DFT results

Task: estimate the r²SCAN result for tetragonal NaTaO3 (P4/mbm).
Answer: SOC-corrected cohesive energy 6.31 eV atom⁻¹

Q: What does r²SCAN give for NaPtO3 (R-3)?
A: The SOC-corrected cohesive energy is 3.93 eV atom⁻¹.

Task: estimate the r²SCAN result for RbK2OsO4 (I-4m2).
Answer: SOC-corrected cohesive energy 4.22 eV atom⁻¹

Task: estimate the r²SCAN result for RbLaPtO3 (C2/m).
Answer: SOC-corrected cohesive energy 5.18 eV atom⁻¹

Task: estimate the r²SCAN result for Rb2KIrO6 (Fm-3m).
Answer: SOC-corrected cohesive energy 3.69 eV atom⁻¹

Q: What does r²SCAN+rVV10 give for C8H20Cl2N2O3Pt (P-1)?
A: The SOC-corrected cohesive energy is 4.13 eV atom⁻¹.

Task: estimate the r²SCAN result for Mg2HfS4 (P4122).
Answer: SOC-corrected cohesive energy 4.74 eV atom⁻¹

Q: What does r²SCAN give for Na2PtH6 (Fm-3m)?
A: The SOC-corrected cohesive energy is 2.81 eV atom⁻¹.

Q: What does r²SCAN give for YWN3 (Pm)?
A: The SOC-corrected cohesive energy is 6.34 eV atom⁻¹.